Calculated properties

crystal & space group & method & remark & total spin moment per formula unit [μB] \\
\hline
Mn6WNb & P4/mmm & r2SCAN meta-GGA & - & 2.97 \\
Hg2SrF6 & Immm & r2SCAN+rVV10 & - & 0.00 \\
NpCa3Na2O6 & C2/m & r2SCAN meta-GGA & - & 0.00 \\
GaAuO2 & P63/mmc & r2SCAN meta-GGA & - & 0.00 \\
KH3PO4Cl & P63mc & r2SCAN+rVV10 & - & 0.00 \\
Ti3Cu3N & Fd-3m & r2SCAN meta-GGA & - & 0.60 \\
V5Ca4BaO15 & P1 & PBE+U & another spin order may be lower & 3.0 \\
Pb2V & P6222 & DFT (PBEsol) & not the ground state & 1.21 \\
AlPtMn2 & I4/mmm & r2SCAN meta-GGA & - & 0.00 \\
LiPd2Al4 & R3m & r2SCAN meta-GGA & - & 0.00 \\
MnCo2Ga3 & P4/mmm & BEEF-vdW & other calculations of this phase find no net moment & 2.36 \\
MgLa2SiO6 & R-3 & DFT (PBEsol) & - & 0.00 \\
V2TiNa6F18 & P-3m1 & PBE+U & another spin order may be lower & 2.00 \\
TiMnO3-I & - & r2SCAN meta-GGA & - & 0.00 \\
AlCu3S4 & P3m1 & r2SCAN+rVV10 & - & 0.00 \\
V2MnAuO7 & C2 & DFT (PBE) & another spin order may be lower & 4.00 \\
WNb2BC & Cmcm & r2SCAN meta-GGA & - & 0.00 \\
Ag3BaP & P3m1 & r2SCAN meta-GGA & - & 0.00 \\
RhNi4La & Cmmm & r2SCAN meta-GGA & - & 2.23 \\
Ti5Ge3 & P63/mcm & MS2 & - & 0.00 \\
NbNi12Sb3 & Pmm2 & r2SCAN meta-GGA & - & 0.00 \\
AlMn2NiLi2O8 & C2/m & r2SCAN meta-GGA & - & 0.00 \\
LiAlC2N4 & C2/c & r2SCAN+rVV10 & - & 0.00 \\
PdNi2Fe & I4/mmm & r2SCAN meta-GGA & - & 4.78 \\